First-principles data

Formula	Space group	Theory	Result
Al2B5N6P	R3m	PET-MAD-S 1.6 (machine-learned potential)	cell volume (hexagonal axes, Z = 3) 334.2 Å³
chlorosodalite (Na4Al3Si3O12Cl)	-	r2SCAN	unit cell volume 696.9 Å³; number of atoms in the cell 46; volume per atom 15.15 Å³